Simulation summary

BiTaO4 (Pnna)
functional: HSE06, on the structure from r2SCANh, of the electrons alone, at long wavelengths
refractive index n (HSE06): 2.232
birefringence at the HSE06 level: 0.054

Hf3Ti7O20 (P2/c)
functional: HSE06, on the structure from HSEsol, of the electrons alone, at long wavelengths
refractive index n (HSE06): 2.308
birefringence at the HSE06 level: 0.158